Crystal & Space group & Functional & Imaginary part of the dielectric constant due to interband transitions at 3 eV & Imaginary part of the dielectric constant due to interband transitions at 5 eV \\
\hline
Zr3MoAl8 & R3m & DFT (r2SCAN) & 19 & 12 \\